S$_{24}$Sn$_{11}$W in R-3, #148
functional: HSE06+D3
formation enthalpy: -0.49 eV atom⁻¹

MgMn$_{2}$SSe$_{2}$ in Imm2, #44
functional: DFT (r2SCAN)
remark: not the ground state
formation enthalpy: -1.15 eV atom⁻¹

Co$_{3}$La$_{5}$NbO$_{13}$ in P2$_{1}$, #4
functional: r2SCAN+U
formation enthalpy: -3.02 eV atom⁻¹

InIr$_{3}$Sn$_{4}$Sr$_{2}$ in P-4m2, #115
functional: DFT (r2SCAN)
formation enthalpy: -0.45 eV atom⁻¹

AgCo$_{4}$Ti$_{3}$ in R-3m, #166
functional: rMS-RPBEl
formation enthalpy: -0.25 eV atom⁻¹

ordered HfTa$_{0.5}$Nb$_{0.5}$Mn$_{2}$ in P4/mmm, #123, superlattice with a 1 + 1 repeat
functional: SCAN
remark: doubtful: it includes the strain energy of another functional's geometry
formation enthalpy: -0.12 eV atom⁻¹

In$_{3}$IrPt$_{2}$Y$_{3}$ in P-62m, #189
functional: DFT (r2SCAN)
formation enthalpy: -1.02 eV atom⁻¹

HgSSn in P3m1, #156
functional: DFT (LDA)
formation enthalpy: -0.34 eV atom⁻¹

Ir4Se3SF4 in R3m
functional: r2SCAN+D3(BJ)
formation enthalpy: -0.88 eV atom⁻¹

RuCo2Ni2Al5 in Amm2
functional: hybrid DFT (HSE06)
remark: doubtful: it includes the strain energy of another functional's geometry
formation enthalpy: -0.70 eV atom⁻¹

Zr2Cr3Mn in C2/m
functional: DFT (r2SCAN)
formation enthalpy: 0.03 eV atom⁻¹

Bi2ScIrO8 in Cmmm
functional: DFT (r2SCAN)
formation enthalpy: -1.50 eV atom⁻¹

MgNiZn$_{4}$ in Pmma, #51
functional: DFT (r2SCAN)
formation enthalpy: -0.12 eV atom⁻¹

Ag$_{2}$AuF in R3m, #160
functional: DFT (r2SCAN)
formation enthalpy: -0.64 eV atom⁻¹

ordered Hf$_{2.5}$Ti$_{0.5}$Rh$_{2}$ in P4/mmm, #123
functional: DFT (PBEsol)
formation enthalpy: -0.70 eV atom⁻¹

ordered ZrS$_{1.5}$Se$_{0.5}$ in Pm, #6
functional: r2SCAN+rVV10
formation enthalpy: -1.80 eV atom⁻¹

GaN$_{2}$SiV$_{4}$ in P-6m2, #187
functional: MS2
remark: doubtful: it includes the strain energy of another functional's geometry
formation enthalpy: -0.74 eV atom⁻¹

AlAuTa$_{2}$ in I4/mmm, #139
functional: hybrid DFT (HSE06)
remark: doubtful: it includes the strain energy of another functional's geometry
formation enthalpy: -0.28 eV atom⁻¹

CuMoNbTi in F-43m, #216
functional: RPA@PBEsol
remark: doubtful: it includes the strain energy of another functional's geometry
formation enthalpy: 0.01 eV atom⁻¹

phosphorus(V) oxide in P2$_{1}$/m, #11
functional: r2SCAN+rVV10
formation enthalpy: -2.13 eV atom⁻¹
observed: P4O10 (hexagonal, R3c): formation enthalpy -2984 kJ/mol, or -2.2091 eV/atom (298.15 K, relative to white P)

Au$_{2}$BaGa$_{2}$ in P4/nmm, #129
functional: rSCAN
formation enthalpy: -0.61 eV atom⁻¹

HfMn$_{2}$Nb in P4/mmm, #123
functional: DFT (PBEsol)
formation enthalpy: -0.17 eV atom⁻¹

CaMg9Ag3 in C2/m
functional: DFT (r2SCAN)
formation enthalpy: -0.13 eV atom⁻¹

S$_{3}$V in P-1, #2
functional: DFT (LDA)
remark: doubtful: it includes the strain energy of another functional's geometry
formation enthalpy: -0.84 eV atom⁻¹